Calculations on the (112̄0) face of Ac₂S₂Te (#164) (7.3 Å film) with DFT-HSE06 yield a nearest-neighbor distance averaged over all atoms of 2.967 angstrom, a z_max − z_min of the slab's atomic positions of 5.019 angstrom and a shortest interatomic distance of 2.798 angstrom.
With DFT-HSE06, we obtain for Ruddlesden-Popper dibarium stannate (#139) (+3% shear strain between [001] and [100]) a nearest-neighbor distance averaged over all atoms of 2.229 angstrom, a smallest first-neighbour distance of oxygen of 2.057 angstrom and a longest O–X distance (X = first-shell neighbor) of 2.076 angstrom.